{"formula": "ScHf4N4", "sg": "I4/m, #87", "case": "neutral vacant Sc site (Va_{Sc}), 36-atom supercell, referenced to the pure elements", "xc": "r²SCAN", "formation energy [eV]": 2.5}
{"formula": "scandium sesquisulfide", "sg": "Fddd, #70", "case": "neutral vacant Sc site (Va_{Sc}), Wyckoff site 16g, x = 0.12, y = 0.12, z = 0.04, scandium-rich environment", "xc": "r²SCAN", "formation energy [eV]": 8.3}
{"formula": "CeOsSi3", "sg": "I4mm, #107", "case": "neutral vacant Ce site (Va_{Ce}), 25-atom supercell, referenced to the pure elements", "xc": "r²SCAN", "formation energy [eV]": 4.9}
{"formula": "V3Al", "sg": "Cmmm, #65", "case": "neutral vacant vanadium site (Va_{V}) (next to 14 V), Al-rich limit, 36-atom supercell", "xc": "SevenNet-l3i5 (machine-learned potential)", "formation energy [eV]": 2.9}
{"formula": "Ga6Al2N5As3", "sg": "P1, #1", "case": "neutral As self-interstitial (As_{i}), 32-atom supercell, referenced to the pure elements", "xc": "r²SCAN", "formation energy [eV]": 3.3}
{"formula": "Si9C", "sg": "I-4", "case": "neutral F interstitial, 30-atom cell, Si-rich", "xc": "LAK", "remark": "doubtful: it includes the strain energy of another functional's geometry", "formation energy [eV]": -1.3}
{"formula": "Pd12Sn3Bi", "sg": "P4/mmm, #123", "case": "neutral antisite Bi on the Sn sublattice (Bi_{Sn}) (site 1 of 2), 32-atom supercell, referenced to the pure elements", "xc": "PET-OMat-S (machine-learned potential)", "formation energy [eV]": 1.1}
{"formula": "KH2PO4", "sg": "Fdd2", "case": "neutral H vacancy, H-rich", "xc": "r²SCAN", "formation energy [eV]": 3.1}
{"formula": "ordered Ta0.5Nb0.5C", "sg": "P-1, #2", "case": "neutral vacant Nb site (Va_{Nb}) (site 1 of 2), 32-atom supercell, referenced to the pure elements", "xc": "PET-MAD-S 1.6 (machine-learned potential)", "formation energy [eV]": 4.1}
{"formula": "Ge8Si5C3", "sg": "Cm, #8", "case": "neutral antisite Ge on the C sublattice (Ge_{C}) (site 1 of 3), 48-atom supercell, referenced to the pure elements", "xc": "HSE06", "remark": "doubtful: it includes the strain energy of another functional's geometry", "formation energy [eV]": -2.0}
{"formula": "V2Mo2Al3", "sg": "R-3m", "case": "neutral V vacancy, 28-atom cell, from the pure elements", "xc": "MACE-MPA-0 (machine-learned potential)", "formation energy [eV]": 1.9}
{"formula": "Sr2Bi2O2Te3", "sg": "C2/m, #12", "case": "neutral vacant Te site (Va_{Te}) (4-fold site), 27-atom supercell, referenced to the pure elements", "xc": "SevenNet-l3i5 (machine-learned potential)", "formation energy [eV]": 1.3}
{"formula": "Sc8Se", "sg": "P-62m", "case": "neutral Sc vacancy (12-fold site), 27-atom cell, Se-rich", "xc": "PBEsol", "formation energy [eV]": 1.6}
{"formula": "Y4TeSe2", "sg": "R-3m, #166", "case": "neutral Se self-interstitial (Se_{i}), 28-atom supercell, referenced to the pure elements", "xc": "rev-vdW-DF2", "remark": "doubtful: it includes the strain energy of another functional's geometry", "formation energy [eV]": -3.3}
{"formula": "TaNbC", "sg": "Pnma, #62", "case": "neutral vacant C site (Va_{C}), under carbon-rich conditions", "xc": "r²SCAN", "formation energy [eV]": 3.4}
{"formula": "ordered GaP0.5As0.5", "sg": "Pmc21, #26", "case": "neutral vacant P site (Va_{P}) (site 1 of 2), 32-atom supercell, referenced to the pure elements", "xc": "N12", "remark": "doubtful: it includes the strain energy of another functional's geometry", "formation energy [eV]": 3.3}
{"formula": "Hf2Ni9Sn", "sg": "P4/mmm, #123", "case": "neutral vacant Ni site (Va_{Ni}) (site 1 of 4), 48-atom supercell, referenced to the pure elements", "xc": "PBEsol", "formation energy [eV]": 1.1}
{"formula": "Ca2AgGa6Sn", "sg": "P-4m2, #115", "case": "neutral antisite Sn on the Ca sublattice (Sn_{Ca}), 30-atom supercell, referenced to the pure elements", "xc": "optB88-vdW", "remark": "doubtful: it includes the strain energy of another functional's geometry", "formation energy [eV]": 2.5}
{"formula": "HfRh6Ge3P", "sg": "P-6m2, #187", "case": "neutral antisite Hf on the Ge sublattice (Hf_{Ge}), 33-atom supercell, referenced to the pure elements", "xc": "PET-OMAD-S (machine-learned potential)", "formation energy [eV]": 0.8}
{"formula": "Gd2Ir2O7", "sg": "Fd-3m", "case": "neutral O interstitial, 44-atom cell, from the pure elements", "xc": "PBEsol", "formation energy [eV]": 1.6}
{"formula": "Ca2ZnO3", "sg": "Immm, #71", "case": "neutral antisite Ca on the Zn sublattice (Ca_{Zn}), 30-atom supercell, referenced to the pure elements", "xc": "HSE06", "formation energy [eV]": -3.3}
{"formula": "AgPdF6", "sg": "P-1", "case": "neutral F vacancy, site 2i at 0.16 0.95 0.36, F-rich", "xc": "r²SCAN", "formation energy [eV]": 2.2}
{"formula": "Hf3C2Sb", "sg": "P63/mmc", "case": "neutral C interstitial, 36-atom cell, from the pure elements", "xc": "optB88-vdW", "remark": "doubtful: it includes the strain energy of another functional's geometry", "formation energy [eV]": 2.3}
{"formula": "copper(II) pyroarsenate", "sg": "C2/c, #15", "case": "neutral vacant O site (Va_{O}) (site 3 of 4), 44-atom supercell, referenced to the pure elements", "xc": "optPBE-vdW", "remark": "not the ground state; doubtful: it includes the strain energy of another functional's geometry", "formation energy [eV]": 1.4}